First-principles data

With PBE, we obtain for TaNb2C3 (space group I4/mmm) a unit cell volume of 135.1 Å³ and a number of atoms in the cell of 12. With r2SCAN, we obtain for CaMn4Al8 (space group I4/mmm) a unit cell volume (26 atoms) of 415.0 Å³. Calculations on Na2MnGeS4 (space group I-4) with r2SCAN+rVV10 yield a unit cell volume of 365.8 Å³ and a number of atoms in the cell of 16. With r2SCAN, we obtain for VHfCN (space group I-4m2) a unit cell volume of 170.0 Å³, a number of atoms in the cell of 16 and a volume per atom of 10.62 Å³. Calculations on Ca2Si2AsP2Br3 (space group Cm) with PBE yield a unit cell volume (20 atoms) of 549.4 Å³ and a volume per atom of 27.47 Å³. Calculations on La2Ru2GaSi (space group P4mm) with HSE12s+SOC yield a unit cell volume (6 atoms) of 133.5 Å³ and a volume per atom of 22.25 Å³. Calculations on IrSn4 (space group Ccce) with PET-OMat-S (machine-learned potential) yield a unit cell volume of 474.6 Å³, a number of atoms in the cell of 20 and a volume per atom of 23.73 Å³. Calculations on NaTe (space group R3m) with vdW-DF2 yield a unit cell volume (hexagonal axes, 12 atoms) of 412.9 Å³. Calculations on CsCl-type MnHg with r2SCAN yield a unit cell volume of 36.50 Å³ and a number of formula units Z of 1. Calculations on MoN (molybdenum mononitride) (space group Pnma) with PBEsol yield a unit cell volume (Z = 4) of 78.72 Å³. With r2SCAN, we obtain for Ga6NP4As (space group P3m1) a unit cell volume (Z = 1) of 229.7 Å³. With r2SCAN, we obtain for LaMnCoGe2 (space group I-4m2) (remark: doubtful) a unit cell volume (Z = 2) of 184.8 Å³. Calculations on VNiSi3 (space group Cmmm) with HSE06 yield a unit cell volume of 283.4 Å³ and a number of formula units Z of 4. With PBE, we obtain for wurtzite boron arsenide (space group P6_3mc) a unit cell volume of 55.99 Å³ and a number of formula units Z of 2. Calculations on Mg8Rh3IrCu12 (space group R-3m) with r2SCAN yield a unit cell volume (hexagonal axes, Z = 3) of 1040 Å³. With r2SCAN, we obtain for LiZn4AuSi4F30 (space group P-1) a unit cell volume (Z = 1) of 449.6 Å³.